DFT results

Compound	Symmetry	Case	Functional	Remark	Result
CdCuAgSiSe4	I-4, tetragonal	V_Si center	r2SCAN with HSE06 band edges	further charges may be stable	emission width at 300 K (electron capture at charge +2) 0.30 eV
Ga3Ca3SbSi2O14	P321, trigonal	(10-10)-oriented surface, O termination above Ca	r2SCAN	-	surface energy 1.08 J/m2
silver indium telluride AgInTe2	P-4m2, tetragonal	p-type carriers	HSE06 with spin–orbit coupling	-	highest power factor over relaxation time (300 K) 4.8 ×10¹⁰ W/(m K² s); highest power factor over relaxation time (600 K) 17 ×10¹⁰ W/(m K² s); highest power factor over relaxation time (900 K) 37 ×10¹⁰ W/(m K² s)
Ir(001) on MgGa2O4(001) (spinel structure)	-	-	r2SCAN+rVV10	this method failed a lab check: a work of adhesion's change between two substrates	work of separation 1.32 J/m²; work of adhesion (at most twice the metal's surface energy) 1.32 J/m²; contact angle 129 degrees